## NbFeNi (Pma2)
MACE-MPA-0 (machine-learned potential) results
remark: without LO-TO splitting
highest phonon wavenumber at q = 0 (without LO–TO splitting): 332 cm-1

## TaMoNiAl (F-43m)
EAM (force field) results
remark: without LO-TO splitting
highest phonon wavenumber at q = 0 (without LO–TO splitting): 237 cm-1